Calculated properties

Task: estimate the r²SCAN result for SnPbCa2Si2O10 (P2_1).
Answer: magnetic moment 0.00 μB per formula unit